{"formula": "BrSeTl3", "sg": "C2/m, #12", "xc": "r2SCAN+rVV10", "volume of the unit cell [Å³]": 653.6, "number of atoms in the cell": 20}
{"formula": "Cu13Ni2", "sg": "P-1, #2", "xc": "PET-OMat-S (machine-learned potential)", "volume of the unit cell [Å³]": 174.2, "number of formula units Z": 1}
{"formula": "Cd7MgS5Se3", "sg": "P3m1, #156", "xc": "SevenNet-0 (machine-learned potential)", "conventional cell volume [Å³]": 435.8, "number of formula units Z": 1}
{"formula": "cadmium indium selenide", "sg": "I-42m, #121", "xc": "r2SCAN+rVV10", "volume of the unit cell (14 atoms) [Å³]": 397.2}
{"formula": "GeMn2", "sg": "Fmmm, #69", "xc": "SevenNet-l3i5 (machine-learned potential)", "volume of the unit cell [Å³]": 325.0, "number of atoms in the cell": 24}
{"formula": "RhCu2", "sg": "I4/mmm", "xc": "r²SCAN", "volume of the unit cell (Z = 2) [Å³]": 74.22, "volume per atom [Å³]": 12.37}
{"formula": "AlTa3", "sg": "Pm-3n, #223", "xc": "r²SCAN", "cell volume (Z = 2) [Å³]": 139.0, "volume per atom [Å³]": 17.38}
{"formula": "N6NbV2Zr3", "sg": "P3m1, #156", "xc": "r²SCAN", "unit-cell volume (Z = 1) [Å³]": 128.5}
{"formula": "ZnMn2F6", "sg": "Pbcn", "xc": "r²SCAN", "volume of the conventional unit cell (36 atoms) [Å³]": 442.1, "volume per atom [Å³]": 12.28}
{"formula": "CaCd2P2", "sg": "P-3m1", "xc": "r2SCAN+rVV10", "cell volume V (5 atoms) [Å³]": 110.5, "volume per atom [Å³]": 22.11}
{"formula": "Pt2Ta5V", "sg": "P-4m2, #115", "xc": "r²SCAN", "cell volume [Å³]": 133.8, "number of formula units Z": 1}
{"formula": "CdMg2O4Zn", "sg": "Cm, #8", "xc": "MACE-MPA-0 (machine-learned potential)", "volume of the conventional unit cell [Å³]": 213.2, "number of formula units Z": 2}